DFT results

Formula  Symmetry  Theory  Remark  Total spin moment [μB/formula unit]
BiIn2S  I41/amd, no. 141  r²SCAN+rVV10  -  0.00
BiGdI5Br  P1, no. 1  r²SCAN+rVV10  the magnetic order is undecided  7.00
Ta2Hf2La2N5  R3m, no. 160  r2SCAN meta-GGA  -  0.00
Bi2RuTe4  R-3m  r²SCAN+rVV10  -  0.00